Simulation summary

glassy Hf$_{0.88}$Mg$_{0.12}$O$_{1.88}$ by r²SCAN+rVV10 (remark: a learned potential made the glass) -> vibrational entropy at 300 K 2.42 k_B per atom, zero-point energy 67.7 meV/atom
glassy In$_{0.5}$Sn$_{0.27}$Ga$_{0.14}$Al$_{0.09}$O$_{1.64}$ by r²SCAN+rVV10 (remark: a learned potential made the glass) -> vibrational entropy at 300 K 2.48 k_B per atom, zero-point energy 66.7 meV/atom
glassy Y$_{0.41}$Si$_{0.22}$Lu$_{0.21}$Hf$_{0.16}$O$_{1.69}$ by r²SCAN+rVV10 (remark: a learned potential made the glass) -> vibrational entropy at 300 K 2.41 k_B per atom, zero-point energy 71.0 meV/atom
glassy Hf$_{0.54}$Si$_{0.24}$Ti$_{0.11}$Zr$_{0.11}$O$_2$ by r²SCAN+rVV10 (remark: a learned potential made the glass) -> vibrational entropy at 300 K 2.18 k_B per atom, zero-point energy 77.5 meV/atom